Compound  Space group  Method  Remark  Result
CaMgLuWO₆  Cm  DFT-PBEsol  -  cell volume per atom 12.1 Å3/atom
Ho₄AsS₃  Pm-3m  DFT-r2SCAN  4f levels left out  calculated Eg 0.00 eV
Zr₂ON₂  Ibca  DFT-r2SCAN  -  mass density 5.77 g/cc; energy relative to competing phases 11 meV atom⁻¹; E_coh 7.15 eV per atom
Zr₂OsPtBi₂  I-42d  DFT-r2SCAN  -  E_hull 0.0 meV atom⁻¹; E_coh 5.58 eV per atom; mass density 12.07 g/cc; formation energy with SOC -0.560 eV per atom
Hf₂O₂SeS  P2₁  DFT-r2SCAN  -  cell volume per atom 15.8 Å3/atom
YIn  Cmcm  DFT-r2SCAN  -  orbital-resolved DOS at EF for Y 4d (eV⁻¹ per Y atom) 0.90; orbital-resolved DOS at EF for In 5s (eV⁻¹ per In atom) 0.010; orbital-resolved DOS at EF for In 5p (eV⁻¹ per In atom) 0.28
Mg₃Pt₁₂In  P4/mmm  DFT-r2SCAN  -  calculated SOC-corrected band gap 0.00 eV
CaPrSi₃(010) surface  Cmcm  DFT-r2SCAN  -  E_vac − EF 1.99 eV